According to DFT-r2SCAN, CsRbCdFeH₆ [P3m1] has a c33 of 138.2 GPa, a c44 of 6.79 GPa, a Poisson's ratio from the Hill-averaged bulk and shear moduli of 0.264, a longitudinal wave speed c_L in a polycrystal of 3.258 km s⁻¹, a transverse acoustic velocity v_T in polycrystalline form of 1.846 km s⁻¹ and an elastic-constant Debye temperature T_D of 240.9 K.

At the vdW-DF-cx level, alpha-Zr shows a c33 of 174 GPa, a c44 of 22.7 GPa and a c66 of 40.9 GPa. Experiment gives Zr (P63/mmc) a C33 of 171.6 GPa (α, single crystal, 73 K), a C44 of 32 GPa (hcp, single crystal, 298 K) and a C66 of 35.3 GPa (α, single crystal, 298 K).

At the DFT-PBEsol level, ZrTiNi₂Si₂ [R3m] (in the ZrTiPt₂Si₂ lattice) shows a c33 of 153.5 GPa, a c44 of 58.68 GPa, a Poisson's ratio from the Hill-averaged bulk and shear moduli of 0.177, a longitudinal wave speed c_L in a polycrystal of 5.627 km s⁻¹, a transverse acoustic velocity v_T in polycrystalline form of 3.524 km s⁻¹ and an elastic-constant Debye temperature T_D of 444.2 K.

At the DFT-PBEsol level, TiTaPtAl5 [P4/mmm] shows a c33 of 215.0 GPa, a c44 of 70.96 GPa, a Poisson's ratio from the Hill-averaged bulk and shear moduli of 0.289, a longitudinal wave speed c_L in a polycrystal of 5.594 km s⁻¹, a transverse acoustic velocity v_T in polycrystalline form of 3.048 km s⁻¹ and an elastic-constant Debye temperature T_D of 406.4 K.